Simulation summary

We ran r²SCAN on Ta4Ni25 [I-43m, no. 217] (remark: the magnetic order is undecided) and found that its net moment per formula unit is 6.23 μB.